[DFT-r2SCAN] SrAuIn intermetallic (Pnma, #62): unit cell volume = 315.4 Å³, number of atoms in the cell = 12, volume per atom = 26.28 Å³
[PET-OMAD-S+D3(BJ) (machine-learned potential)] cadmium mercury selenide (Cd6HgSe7) (R3m, #160): unit-cell volume (hexagonal axes) = 1148 Å³, number of atoms in the cell = 42
[MACE-MPA-0 (machine-learned potential)] KRbSeBr6 (I-4m2): unit-cell volume = 633.6 Å³, number of atoms in the cell = 18, volume per atom = 35.20 Å³
[DFT (LDA)] SnGe7 (P-43m): cell volume V = 189.1 Å³, number of atoms in the cell = 8
[optB88-vdW] TiWS3Se (P3m1, #156): cell volume V = 236.0 Å³, number of formula units Z = 2, volume per atom = 19.67 Å³
[DFT-r2SCAN] bismuth copper fluoride (BiCuF6) (P-1, #2): conventional cell volume (16 atoms) = 198.1 Å³
[DFT-r2SCAN] Ho3Mg3RhGa2 intermetallic (P-62m, #189): unit cell volume = 194.0 Å³, number of formula units Z = 1
[DFT-r2SCAN] VCoCd2 intermetallic (P4/mmm, #123): volume of the unit cell (Z = 1) = 67.32 Å³, volume per atom = 16.83 Å³
[DFT-r2SCAN] strontium thiogallate (Cccm, #66): unit cell volume (28 atoms) = 668.6 Å³
[DFT-r2SCAN] NaInBi (P1): volume of the conventional unit cell = 194.0 Å³, number of formula units Z = 2
[DFT-r2SCAN] calcium niobium oxide (CaNbO3) (R-3c, #167): unit cell volume (hexagonal axes, Z = 6) = 370.8 Å³
[DFT-PBEsol] zirconium chromium nitride (ZrCrN2) (P-6m2, #187): volume of the conventional unit cell (4 atoms) = 40.17 Å³, volume per atom = 10.04 Å³
[r²SCANh] barium silver molybdenum oxide (Ba4AgMo5O20) (P-1, #2): cell volume (Z = 2) = 969.6 Å³
[DFT-PBEsol] Ga3NP2 (Imm2, #44): cell volume (12 atoms) = 201.2 Å³
[DFT (LDA)] NaLiZnO2 (P3m1): cell volume V (Z = 1) = 51.26 Å³, volume per atom = 10.25 Å³
[DFT-r2SCAN] CaAg2 (I4/mmm): cell volume V (Z = 2) = 132.0 Å³
[r²SCAN+rVV10] KNa5P2 (Immm): cell volume = 457.4 Å³, number of formula units Z = 2
[EAM (force field)] CoCuAl2 intermetallic (Cmmm, #65): conventional cell volume (Z = 6) = 395.0 Å³
[rVV10] triiron aluminide (Fm-3m, #225): conventional cell volume = 190.2 Å³, number of atoms in the cell = 16
[GFN1-xTB (tight binding)] CuAu-I GaAlAs2: volume of the unit cell = 91.20 Å³, number of formula units Z = 1
[PET-OMat-S (machine-learned potential)] Nb5Pt (Cmmm): cell volume V (Z = 2) = 213.1 Å³
[DFT-r2SCAN] Be2SeS (Pna21, #33): cell volume V = 253.4 Å³, number of formula units Z = 4
[SCAN] Ga3P2As (I-4m2, #119): unit cell volume = 252.0 Å³, number of formula units Z = 2, volume per atom = 21.00 Å³
[DFT-r2SCAN] strontium lanthanum aluminum oxide (SrLaAl3O7) (Cmm2, #35): unit cell volume = 651.8 Å³, number of formula units Z = 4